First-principles data

| formula | symmetry | system | experiment | method | remark | result |
|---|---|---|---|---|---|---|
| Nb2Mo3 | P4/mmm | - | - | DFT (r2SCAN) | - | interband imaginary permittivity ε″ at 0.5 eV 38; interband imaginary permittivity ε″ at 0.75 eV 33; interband imaginary permittivity ε″ at 1 eV 31; interband imaginary permittivity ε″ at 1.25 eV 35; interband imaginary permittivity ε″ at 1.5 eV 31; interband imaginary permittivity ε″ at 2 eV 23 |
| LiPa2O5 | #15 | - | - | DFT (r2SCAN) | - | nearest-neighbour bond length d(Li–O) 1.99 angstrom; nearest-neighbour bond length d(Pa–O) 2.20 angstrom |
| Sc2Mg | #139 | - | - | DFT (r2SCAN) | - | optical reflectivity R at 450 nm 56 %; optical reflectivity R at 550 nm 60 %; optical reflectivity R at 633 nm 57 %; optical reflectivity R at 650 nm 56 % |
| LiScPdAl | #216 | - | - | DFT (r2SCAN) | - | nearest-neighbour bond length d(Li–Al) 2.75 angstrom; nearest-neighbour bond length d(Li–Sc) 2.75 angstrom; nearest-neighbour bond length d(Sc–Pd) 2.75 angstrom |
| 21R-silicon carbide | - | under +2.25% shear between [1-100] and [0001] | unstrained SiC (6H, P63mc): hole mass = 1 m_e (single overall value) | DFT (r2SCAN) | - | hole effective mass mh* harmonically averaged over directions 0.601 mₑ; E_strain 2.881 meV/atom; tangential stress 3.975 GPa |
| BaMg6Ga2 | #123 | - | - | DFT (r2SCAN) | - | smallest gallium–gallium separation d_min 2.64 angstrom; nearest-neighbour bond length d(Mg–Ga) 2.81 angstrom; smallest magnesium–magnesium separation d_min 3.15 angstrom; nearest-neighbour bond length d(Ba–Ga) 3.59 angstrom |
| SrBiFeTiO6 | R3 | - | - | hybrid DFT (HSE06) | not the ground state | volume 12.3 Å³/atom |
| EuRhGa | #129 | - | - | hybrid DFT (HSE06) | - | transverse acoustic velocity vT in polycrystalline form 1.945 km s⁻¹; θD from elastic constants 224.6 K |
| Sr2PtAu | #123 | - | - | DFT (r2SCAN) | - | volume 26.1 Å³/atom |
| Au4GaAl | P21/c | - | - | DFT (r2SCAN) | - | optical reflectivity R at 450 nm 67 %; optical reflectivity R at 550 nm 67 %; optical reflectivity R at 633 nm 68 %; optical reflectivity R at 650 nm 69 % |
| YPt2Ge | #62 | - | - | DFT (r2SCAN) | - | resistivity × MFP, worst axis 44.9 ×10⁻¹⁶ Ω m² |
| LaSc2Ga3 | #123 | -1.6% (001) biaxial strain | - | hybrid DFT (HSE06) | - | lowest optical-branch frequency at the BZ center (negative for an imaginary mode) 79.06 cm^-1 |
| (120)-oriented MgAl2GeP4 surface | #31 | - | - | DFT (r2SCAN) | - | E_surf 0.85 J m-2 |
| K2HfTaO6 | #123 | - | - | MACE-MPA-0 (machine-learned potential) | - | volume 13.8 Å³/atom |
| Cu4Zn4Al | I4/mmm | - | - | DFT (r2SCAN) | - | Vzz(Cu) -0.74 ×10²¹ V/m²; EFG asymmetry parameter η at the Cu site 0.44; absolute value of eQV_zz/h at the copper nucleus 3.96 MHz; highest pure quadrupole resonance frequency of copper 2.04 MHz; Vzz(Zn) 0.87 ×10²¹ V/m²; EFG asymmetry parameter η at the Zn site 0.31 |
| GeIrSe4 | #12 | - | - | r2SCAN+rVV10 | - | single-layer total magnetization 0.46 μB per formula unit; out-of-plane distance between a layer's outermost nuclei 2.91 angstrom; center-to-center distance between adjacent layers in the bulk 5.60 angstrom; min. interlayer contact length 3.52 angstrom |
| Y3Cu2Al4 | #12 | - | - | DFT (r2SCAN) | - | second-order elastic constant C11 162 GPa; second-order elastic constant C12 51.7 GPa; second-order elastic constant C13 31.2 GPa; second-order elastic constant C22 169 GPa; second-order elastic constant C23 49.4 GPa; second-order elastic constant C33 143 GPa |
| YFeAsO6 | Pna21 | - | - | r2SCAN+U+rVV10 | - | calculated minimum direct band gap 0.43 eV |
| C16H10O10Zn2 | P-1 | - | - | r2SCAN+rVV10 | - | compression modulus 27 GPa |
| TaVO4 | I41md | at 300 K | - | r2SCAN+U | - | phononic part of the thermal conductivity 11 W/m·K; monoisotopic lattice thermal conductivity 11 W/m·K; lattice thermal conductivity of a polycrystal with 100 nm grains 6.7 W/m·K; thermal diffusivity α (lattice only) 4.0 mm²/s; CV/V 2.81 MJ/(m³ K); heat-capacity-weighted phonon–phonon linewidth in per cent of frequency 1.7 |
| skutterudite EuRu4P12 | - | - | - | DFT (r2SCAN) | - | Vzz(Eu) 0.00 ×10²¹ V/m²; Vzz(Ru) 8.66 ×10²¹ V/m²; EFG asymmetry parameter η at the Ru site 0.00; absolute value of eQV_zz/h at the ruthenium nucleus 96.3 MHz; highest pure quadrupole resonance frequency of ruthenium 28.9 MHz; Vzz(P) -5.05 ×10²¹ V/m² |
| Y3PdSn3Ge2 | #189 | - | - | DFT (r2SCAN) | - | real part of the dielectric constant at a wavelength of 633 nm -2.7; ε2 at 633 nm 24 |
| CdAlSbS | R3m | F on S's site, in the growth that favours it most | - | r2SCAN+rVV10 with HSE06 band edges | - | formation energy E_f of the defect with charge +1 for a Fermi level at the top of the valence band 1.19 eV; formation energy E_f of the defect with charge -1 for a Fermi level at the top of the valence band 2.72 eV |
| Rh2Ir | I4/mmm | - | - | DFT (r2SCAN) | - | Vzz(Rh) -0.38 ×10²¹ V/m²; EFG asymmetry parameter η at the Rh site 0.00 |
| LiYS2 | #166 | - | - | DFT (r2SCAN) | - | electron effective mass mn* (density of states) 1.2 mₑ; effective density of states in the conduction band at room temperature 3.5e+19 per cm³; energy difference between the first and second conduction bands 2.93 eV; hole eff. mass 0.97 mₑ; effective hole mass for density of states calculations 2.7 mₑ; NV (300 K) 1.1e+20 per cm³ |
| CrPd5As | #123 | - | - | DFT (r2SCAN) | - | magnetic moment 0.00 Bohr magnetons per atom |
| ordered Cd0.5Hg0.5S | #5 | - | - | DFT-PBEsol | without LO-TO splitting | top zone-centre optical mode 321 cm^-1 |
| TiIrRhCd | F-43m | - | - | hybrid DFT (HSE06) | - | calculated bandgap energy 0.00 eV |
| MgWN2 | #160 | - | - | DFT (r2SCAN) | - | density ρ 10.09 g/cc; ΔE vs. competing phases 14 meV/atom; cohesive energy Ec 5.88 eV atom⁻¹ |
| Sr2GeN2 | Cmce | holes | - | HSE06+SOC | - | 600 K Seebeck coefficient when doped to 1e+18 carriers per cubic centimeter -12 μV K⁻¹; 600 K Seebeck coefficient when doped to 1e+19 carriers per cubic centimeter -1 μV K⁻¹; 600 K Seebeck coefficient when doped to 1e+20 carriers per cubic centimeter 70 μV K⁻¹; 600 K Seebeck coefficient when doped to 1e+21 carriers per cubic centimeter 40 μV K⁻¹ |
| ScHfCu2 | #123 | - | - | DFT (r2SCAN) | - | Fermi-level density of states g(EF) in the presence of SOC 0.72 per eV per atom; atomisation energy per atom including spin-orbit effects 4.64 eV atom⁻¹ |
| Ho6BeS5 | #12 | - | - | DFT (r2SCAN) | - | volume 20.9 Å³/atom |